First-principles data

compound  space group  system  theory  remark  result  lab value
MnTi₂S₆  C2/m, No. 12  -  r²SCAN+rVV10  -  E_hull 23 meV/atom; cohesive energy of the solid 4.78 eV/atom; crystal density 3.26 g/cm^3  -
Ba₆PTe₂Br₃  C2/m, No. 12  -  r²SCAN+rVV10  -  Fermi-level density of states g(E_F) in the presence of SOC 0.37 per eV per atom  -
La3As2Se  Immm  on the lattice of La3As2S  r2SCAN meta-GGA  -  mean NN distance 3.028 angstrom; avg. NN distance at the Se site (6 neighbors) 3.077 angstrom  -
InSiO3  P-31m  C on O's site  HSE06 hybrid DFT  -  trap level E_t − E_v (-1/-2) 3.27 eV; trap depth E_c − E_t (-1/-2) 1.08 eV  -
Pb₄GeTeS₄  R3m, No. 160  -  HSE06 hybrid DFT  -  theoretical band gap 0.9 eV  -
Y₂NiIn₈(112) slab  P4/mmm, No. 123  treated as non-magnetic  r2SCAN meta-GGA  -  surface energy per unit area 0.8 J m⁻²  -
CaSb₃  P1̄, No. 2  -  r²SCAN+rVV10  -  EFG tensor eigenvalue V_zz for Ca 0.84 ×10²¹ V/m²; EFG asymmetry (Ca) 0.89; Ca quadrupolar coupling magnitude 0.828 MHz; highest pure quadrupole resonance frequency of calcium 0.162 MHz  -
olivine-type Mg₂GeSe₄  -  selenium-on-germanium antisite (SeGe)  r²SCAN with HSE06 band edges  further charges may be stable  ZPL position for hole capture by a center of charge -1 1.69 eV; Franck–Condon shift for hole capture at charge -1 0.87 eV; ⟨ħω⟩ (h⁺ capture, initial q = -1) 13 meV; HR factor S, lower limit (h⁺ capture, charge state -1) 67.6; classical barrier height E_b for nonradiative h⁺ capture at q = -1 0.19 eV; luminescence band maximum for radiative capture of a hole by the defect with charge -1 0.82 eV  -
Sr2ZnGeSi2  P63/mmc  -  HSE06 hybrid DFT  -  theoretical band gap 0.0 eV  -
CsHg₂TiI₈  P1̄, No. 2  -  r²SCAN+U+rVV10  -  Ti-projected spin moment magnitude from a calculation with spin-orbit coupling 0.94 μB  -
GaAl₃O₆  P1̄, No. 2  gallium interstitial (Gaᵢ)  r²SCAN with HSE06 band edges  further charges may be stable  trap level E_t − E_v (+3/+1) 3.62 eV; trap depth E_c − E_t (+3/+1) 2.14 eV  -
MgAl₂O₄  R3m, No. 160  -  r2SCAN meta-GGA  -  E_hull 19 meV/atom; cohesive energy of the solid 6.13 eV/atom; crystal density 3.58 g/cm^3  MgAl2O4 (Fd-3m): cohesive energy = 6.101 eV per atom; MgAl2O4 (spinel, Fd-3m): density = 3.58 g/cm³ (transparent ceramic)
YCo₂Zn₉  I4₁/amd, No. 141  -  r2SCAN meta-GGA  -  EFG tensor eigenvalue V_zz for Y 0.18 ×10²¹ V/m²; EFG asymmetry (Y) 0.00; EFG tensor eigenvalue V_zz for Co -6.16 ×10²¹ V/m²; EFG asymmetry (Co) 0.68; Co quadrupolar coupling magnitude 62.5 MHz; highest pure quadrupole resonance frequency of cobalt 12.7 MHz  -
Nb2Ni  I4/mcm  -  r2SCAN meta-GGA  -  density of states within about 0.4 eV of the Fermi energy 0.996 states/eV per atom  -
TiIr  Cmcm  -  r2SCAN meta-GGA  -  Fermi-level density of states g(E_F) in the presence of SOC 0.71 per eV per atom; atomization energy per atom with SOC 6.47 eV/atom  -
K₅Ti₆Te₁₂(110) slab  C2/m, No. 12  -  r²SCAN+rVV10  perhaps lowered by a distortion  surface energy per unit area 0.4 J m⁻²  -